VFe6Rh (space group P4/mmm, #123) by DFT-r2SCAN => unscreened Drude plasma frequency ħω_p 4.79 eV, minimum unscreened ħω_p over polarizations 4.42 eV, lowest volume plasmon energy E_p 9.04 eV, α_s (opaque sample) 39 %, luminous transmittance T_lum for a 10 nm thin film 17 %, width of the hyperbolic region 0.00 eV